Calculated properties

1. FeMnScGe2 (I-4m2): r2SCAN meta-GGA site moments (Sc) -0.06 μB, site moments (Mn) 3.08 μB, site moments (Fe) 2.36 μB, site moments (Ge) -0.08 μB
2. YCuS2 (P3m1), (11-20) surface, 7.7 Å film: r2SCAN meta-GGA surface ionization energy 4.58 eV
3. CoPd2Au6Cd9 (C2/m), double counting: fixed, bands: r2scan, kelvin: 600: r2SCAN+DMFT at 600 K with a fixed double counting magnetic ions' share of the states at the poorer edge of the gap by DMFT, taken as 0 if there is no gap or a wide band sets it 0.00 %
4. C7H6N2 (P2_1), 1.5 GPa: r2SCAN meta-GGA (remark: doubtful) mean electron effective mass 2.82 m_e